Calculations on Mg3ZrPt4 (P4/mmm) with r2SCAN yield a total magnetic moment of 0.00 μB/formula unit.